First-principles data

r2SCAN predicts that Rh3H8 (space group Pm-3m, No. 221) has a real part of the relative permittivity at 633 nm of -5.7 and an imaginary permittivity ε″ at 633 nm of 11.

r2SCAN gives ordered Sc3PSe1.5S0.5 (space group C2/m, No. 12) a real part of the relative permittivity at 633 nm of 1.4 and an imaginary permittivity ε″ at 633 nm of 4.3.

r2SCAN gives La2CuAgAs2O2 (space group P-4m2, No. 115) a real part of the relative permittivity at 633 nm of 7.8 and an imaginary permittivity ε″ at 633 nm of 1.7.

r2SCAN predicts that YMgAl4 (space group P-3m1) has a real part of the relative permittivity at 633 nm of -7.2 and an imaginary permittivity ε″ at 633 nm of 32.

r2SCAN predicts that Pd3Ag4Au (space group Immm, No. 71) has a real part of the relative permittivity at 633 nm of -9.0 and an imaginary permittivity ε″ at 633 nm of 14.

r2SCAN gives Y3MgAu2 (space group P4/mmm) a real part of the relative permittivity at 633 nm of -4.8 and an imaginary permittivity ε″ at 633 nm of 11.

r2SCAN+rVV10 gives Sr3Sn2N2 (space group P2_1/m, No. 11) a real part of the relative permittivity at 633 nm of 9.9 and an imaginary permittivity ε″ at 633 nm of 6.9.

r2SCAN gives Mo2PdPt3 (space group Pmm2, No. 25) a real part of the relative permittivity at 633 nm of 8.2 and an imaginary permittivity ε″ at 633 nm of 36.